[PBE] AlC3Ta4 MAX phase: cell volume V (16 atoms) = 206.7 Å³, volume per atom = 12.92 Å³
[PET-OMat-S (machine-learned potential)] Ti3GaN in P4/mbm: unit-cell volume = 138.6 Å³, number of atoms in the cell = 10